Calculated properties

Rb2AsSnH (P2_1/m); LDA; unit cell volume (10 atoms) 294.4 Å³
TaS2I2 (P-1); r2SCAN+rVV10; unit cell volume (Z = 2) 287.1 Å³
Zn2SeO (P-4m2); r²SCAN; unit cell volume (8 atoms) 131.1 Å³; volume per atom 16.38 Å³
γ-Nb4N3 (I4/mmm); PBEsol; unit cell volume 162.3 Å³; number of atoms in the cell 14
LaBiHf2O7 (Cc); r²SCAN; unit cell volume (88 atoms) 1271 Å³
Zn3AsON3 (Cm); r²SCAN; unit cell volume (Z = 2) 185.6 Å³
MgIr2In (Fm-3m); vdW-DF; unit cell volume (16 atoms) 268.3 Å³
TiGe2 (titanium digermanide) (I4/mmm); HSEsol; unit cell volume (Z = 2) 92.71 Å³
2H-tantalum disulfide (P6_3/mmc); r2SCAN+D4; unit cell volume 118.8 Å³; number of formula units Z 2
cubic SrTiO3 (Pm-3m); r2SCAN+rVV10; unit cell volume (Z = 1) 59.20 Å³
cubic barium cerate; r²SCAN; unit cell volume (Z = 1) 87.61 Å³
GaVO4 (Cmcm); PBEsol+U; unit cell volume (Z = 4) 279.3 Å³; volume per atom 11.64 Å³
WAlSe2S2 (Cmmm); SOGGA; unit cell volume 238.2 Å³; number of formula units Z 2; volume per atom 19.85 Å³
Ta6Zn2AlIn3 (I4mm); optB88-vdW; unit cell volume 430.8 Å³; number of formula units Z 2; volume per atom 17.95 Å³
YPdAl5 (P4/mmm); PET-OMat-S (machine-learned potential); unit cell volume 129.3 Å³; number of atoms in the cell 7
Pb4O2SBr2 (C2/m); r²SCAN; unit cell volume (Z = 2) 469.1 Å³; volume per atom 26.06 Å³
EuGe2-type barium disilicide; RPBE; unit cell volume (3 atoms) 79.59 Å³
Nb3Al2 (P4/mbm); PBEsol; unit cell volume (Z = 2) 168.0 Å³
BiSb3In4O12 (Pm); HSE12; unit cell volume 267.4 Å³; number of formula units Z 1
C10H10CdCl2N2S2 (Fdd2); r2SCAN+rVV10; unit cell volume 2743 Å³; number of formula units Z 8
CaZn2 (Imma); MS2; unit cell volume 243.6 Å³; number of atoms in the cell 12; volume per atom 20.30 Å³
double perovskite barium iron molybdate (Fm-3m); MACE-MPA-0 (machine-learned potential); unit cell volume (Z = 4) 552.8 Å³
InAl2As3 (I-4m2); LDA; unit cell volume (12 atoms) 287.0 Å³
klockmannite copper(II) selenide (P6_3/mmc); vdW-DF3-opt2; unit cell volume 241.1 Å³; number of atoms in the cell 12
Co2SnAs (P21/c); r2SCAN+rVV10; unit cell volume (16 atoms) 230.2 Å³
Li3Be2I7 (C2); r²SCAN; unit cell volume (Z = 2) 804.5 Å³; volume per atom 33.52 Å³
W2IrPt (Pmm2); r²SCAN; unit cell volume (Z = 1) 60.40 Å³; volume per atom 15.10 Å³
WRu2In (P4/mmm); optB86b-vdW; unit cell volume (Z = 1) 62.90 Å³
ThFe2H2 (P6/mmm); PBEsol; unit cell volume (5 atoms) 55.49 Å³
BaAgGe3 (I4mm); PBEsol; unit cell volume (10 atoms) 222.5 Å³; volume per atom 22.25 Å³
InP (indium phosphide); PET-OMat-S (machine-learned potential); unit cell volume (8 atoms) 211.6 Å³
AgF2 (silver(II) fluoride) (Immm); r2SCAN+D3(BJ); unit cell volume 82.43 Å³; number of atoms in the cell 6